At the PBE0 level, Cs2CuCl4 (Pnma, orthorhombic) shows a Cu spin moment of 0.68 μB.